CdTl₂F₄ (#139) by HSEsol -> volume of the unit cell 260.6 Å³, number of atoms in the cell 14
InSc₂Ba₃LiSb₂O₅ (#119) by r2SCANh -> volume of the unit cell 551.9 Å³, number of atoms in the cell 28
Ir₅Y (#191) by r2SCAN meta-GGA -> cell volume V (Z = 1) 103.0 Å³
PtTiSe₃Te (#156) by r2SCAN+D3(BJ) -> unit-cell volume 137.8 Å³, number of formula units Z 1, volume per atom 22.96 Å³
Ba₃PSb (#59) by HSE06 hybrid DFT -> cell volume (10 atoms) 400.0 Å³, volume per atom 40.00 Å³
Ni₃Mn₃Li₅Mg (#44) by HSE06 hybrid DFT -> unit cell volume 341.4 Å³, number of atoms in the cell 24
LaTlCs₂Cl₆ (#225) by DFT (PBE) -> volume of the conventional unit cell 1628 Å³, number of formula units Z 4
Mn₅Sb₄ (#87) by r2SCAN meta-GGA -> conventional cell volume (18 atoms) 404.8 Å³
Sr₄NaB₃N₆ (#229) by DFT (PBE) -> volume of the unit cell 436.0 Å³, number of formula units Z 2
Ir₄Zr₃Mg (#166) by r2SCAN meta-GGA -> volume of the conventional unit cell (hexagonal axes, 24 atoms) 415.9 Å³
Pb₂KPCl₂ (#187) by PBE+D3(BJ) -> unit cell volume 172.9 Å³, number of atoms in the cell 6
CuPdSr₃ (#11) by r2SCAN meta-GGA -> volume of the unit cell 333.6 Å³, number of formula units Z 2
GaInMg₂Ba (#107) by DFT (PBEsol) -> cell volume V 270.0 Å³, number of atoms in the cell 10, volume per atom 27.00 Å³
SrLiP (#63) by DFT (PBEsol) -> unit cell volume (Z = 4) 258.8 Å³
FeMnNb₆ (#139) by r2SCAN meta-GGA -> cell volume V 266.4 Å³, number of atoms in the cell 16
tetragonal Zn₃P₂ by DFT (PBEsol) -> unit cell volume (40 atoms) 715.7 Å³, volume per atom 17.89 Å³
HfZr₂SiO₈ (#35) by DFT (PBE) -> volume of the unit cell 279.0 Å³, number of formula units Z 2, volume per atom 11.62 Å³
MgCa₂₃Ge₄O₃₂ (#65) by HSE06 hybrid DFT -> volume of the unit cell (Z = 2) 1643 Å³
Zn₃CdSe₃Te (#46) by GAM -> unit cell volume 898.7 Å³, number of formula units Z 4, volume per atom 28.08 Å³
GaSr₃ (#123) by r2SCAN meta-GGA -> unit cell volume (4 atoms) 167.4 Å³
Zr2P3S (P4/nmm) by r2SCAN+rVV10 -> unit-cell volume (12 atoms) 201.8 Å³
Zn₂AgBSe₄ (#121) by r2SCAN meta-GGA -> unit-cell volume (Z = 2) 335.2 Å³
Fe₈MnZr₃ (#160) by r2SCAN meta-GGA -> volume of the unit cell (hexagonal axes, 36 atoms) 516.6 Å³
Sc₂PAs (#166) by PET-OMAD-S (machine-learned potential) -> volume of the unit cell (hexagonal axes, 12 atoms) 227.6 Å³